First-principles data

We ran DFT-r2SCAN on triclinic Cu3F8Na (P-1, No. 2) and found that its formation enthalpy is -2.0 eV/atom.
We ran DFT-r2SCAN on a (100) slab of orthorhombic GeSi3Ti2 (Pmmn, No. 59) (outermost layer GeSi3Ti2, subsurface GeSi3Ti2) and found that its work function is 4.4 eV.
We ran r²SCAN+rVV10 on PdSb3 (Im-3) and found that its Vzz(Pd) is -0.71 ×10²¹ V/m², its ηQ(Pd) is 0.00, its magnitude of the Pd quadrupole coupling constant is 11.3 MHz, its max. NQR freq. (Pd) is 3.38 MHz, its Vzz(Sb) is 8.00 ×10²¹ V/m² and its ηQ(Sb) is 0.82.
When monoclinic sodium cadmium sulfate (C2/c, No. 15) is calculated with DFT-r2SCAN, the elastic stiffness constant C11 is 78.8 GPa, the elastic stiffness constant C12 is 34.3 GPa, the elastic stiffness constant C13 is 28.3 GPa, the elastic stiffness constant C22 is 88.0 GPa, the elastic stiffness constant C23 is 41.1 GPa and the elastic stiffness constant C33 is 76.3 GPa.